Simulation summary

According to r2SCAN+rVV10, In2SnS5 (P-1) has a formation enthalpy of -0.66 eV per atom.
At the r2SCAN+rVV10 level, MoP (10-10) (P-6m2)/Ca4As2O (001) (I4/mmm) shows a shortest nearest-neighbour distance across the interface of 2.72 angstrom and an interfacial dipole shift of 2.08 eV.
According to r2SCAN+rVV10, Zr2GeAsTe2 (P-4m2) has a calculated SOC-corrected band gap of 0.00 eV.
At the r2SCAN+rVV10 level, C12H8FeMoN2O4 (P2_1/m) shows a C46 of 2.6 GPa.
According to r²SCAN, TiNi2Si2 (I4/mmm) has a total magnetic moment per atom of 0.07 μB per atom.
At the r2SCAN with spin–orbit coupling level, CrRu6Ga5 (Immm) shows a total spin magnetisation (μ₀M_spin) of 0.06 T.
At the r2SCAN+U level, Fe10O11F9 (Pm) shows a hull distance of 34 meV atom⁻¹ and a crystallographic density Dx of 4.58 g cm⁻³.
At the HSE06 level, Mn9Te8 (P1) shows a calculated Eg of 0.36 eV.